Calculated properties

Calculations on Au8GeSb2 (C2/m) with r2SCAN yield an electric field gradient asymmetry η at the germanium nucleus of 0.99, an unsigned quadrupole coupling constant (QCC) of Ge of 8.62 MHz, a highest zero-field quadrupole resonance frequency of the Ge nuclei of 1.32 MHz, an electric field gradient (EFG) Vzz at antimony nuclei of 3.38 ×10²¹ V/m² and an electric field gradient asymmetry η at the antimony nucleus of 0.66.

With EAM (force field), we obtain for TaW2Mo5 (No. 139) a Hill shear modulus of 121.9 GPa, a modulus of elasticity (Hill average) of 319.0 GPa, a C11 of 442.9 GPa, a C12 of 194.1 GPa, a C13 of 193.2 GPa and a C33 of 447.1 GPa.

Calculations on TiCoNiIn (No. 216) with r2SCAN yield a K0 of 157 GPa.

Calculations on Y2BiSb (R-3m) with r²SCAN+rVV10 yield an unscreened Drude plasma energy of 2.23 eV, a lowest plasmon energy of 14.93 eV, a solar absorptance of an opaque sample of 59 %, a luminous transmittance of a 10 nm thick film of 34 %, a width of the hyperbolic frequency range of 0.00 eV and a mean imaginary part of the interband dielectric function from 800 to 2500 nm of 8.5.